Calculations on Ba$_5$Sb$_2$OSe (P4/mmm) with HSE06 yield a volume of the conventional unit cell (Z = 1) of 333.8 Å³ and a volume per atom of 37.09 Å³.
With PET-MAD-S 1.6 (machine-learned potential), we obtain for CdSrF$_4$ (P4/nmm) a conventional cell volume (Z = 2) of 173.8 Å³.
Calculations on MgS (P6$_3$/mmc) with r²SCAN+rVV10 yield a volume of the unit cell of 83.80 Å³, a number of atoms in the cell of 4 and a volume per atom of 20.95 Å³.
Calculations on CaAl2ZrO6 (P4/mmm) with SevenNet-0 (machine-learned potential) yield a unit cell volume (10 atoms) of 100.6 Å³.
With r2SCAN, we obtain for SnAu$_2$Ca$_8$ (C2/m) a volume of the conventional unit cell of 702.7 Å³, a number of atoms in the cell of 22 and a volume per atom of 31.94 Å³.
Calculations on SnZrN$_2$ (R3m) with r²SCANh yield a unit-cell volume (hexagonal axes) of 198.7 Å³, a number of atoms in the cell of 12 and a volume per atom of 16.56 Å³.
Calculations on BaGe$_2$ (P$\bar{3}$m1) with LDA yield a unit cell volume (Z = 1) of 78.96 Å³.
Calculations on Sn$_2$In$_4$Ag$_2$Au$_3$Cu (Fmm2) with PBEsol yield a unit cell volume (48 atoms) of 1049 Å³.
With r²SCAN+rVV10, we obtain for Li2ThSnSe4 (P2/m) a cell volume of 196.6 Å³, a number of atoms in the cell of 8 and a volume per atom of 24.58 Å³.
With vdW-DF2, we obtain for black P (Cmce) a volume of the conventional unit cell of 181.3 Å³ and a number of atoms in the cell of 8.
Calculations on Ru$_2$NaK$_3$O$_8$ (P$\bar{3}$m1) with r2SCAN yield a unit-cell volume of 231.3 Å³, a number of formula units Z of 1 and a volume per atom of 16.52 Å³.
Calculations on WNi2 (Immm) with r2SCAN yield a cell volume of 72.66 Å³ and a number of atoms in the cell of 6.
Calculations on ZnZrGe$_2$ (P4/nmm) with SevenNet-l3i5 (machine-learned potential) yield a unit cell volume (8 atoms) of 140.7 Å³ and a volume per atom of 17.59 Å³.
With HSEsol, we obtain for Ta$_2$Ti$_2$N$_3$ (I4/mmm) a unit cell volume (Z = 2) of 152.6 Å³.
Calculations on AgNiTi$_4$ (P4/mmm) with r2SCAN yield a unit cell volume of 94.71 Å³ and a number of formula units Z of 1.
With PBEsol, we obtain for 3R-InAgO$_2$ a conventional cell volume (hexagonal axes) of 175.9 Å³ and a number of atoms in the cell of 12.
With r2SCAN, we obtain for SrCsSb (P4/nmm) a unit cell volume (6 atoms) of 290.7 Å³ and a volume per atom of 48.44 Å³.
With r²SCAN+rVV10, we obtain for ErSrRbBr$_6$ (P$\bar{3}$1c) a conventional cell volume (18 atoms) of 691.2 Å³.
Calculations on CuPdScGe$_2$ (I$\bar{4}$m2) with optB86b-vdW yield a volume of the conventional unit cell (Z = 2) of 166.3 Å³.
Calculations on Ga$_4$TeSe$_2$S (P3m1) with PBE+D3(BJ) yield a cell volume of 201.8 Å³, a number of formula units Z of 1 and a volume per atom of 25.23 Å³.
With MACE-MPA-0 (machine-learned potential), we obtain for CuY$_2$Mg (P4/mmm) a volume of the unit cell (Z = 1) of 97.59 Å³.
Calculations on WTiCrN$_3$ (P3m1) with PET-OMat-S (machine-learned potential) yield a volume of the conventional unit cell of 114.3 Å³, a number of formula units Z of 2 and a volume per atom of 9.521 Å³.
With WC, we obtain for ScY$_2$LaO$_6$ (P3m1) a unit cell volume of 134.1 Å³ and a number of formula units Z of 1.
With r2SCAN, we obtain for CuTmGe (P6$_3$mc) a volume of the unit cell of 107.8 Å³, a number of atoms in the cell of 6 and a volume per atom of 17.97 Å³.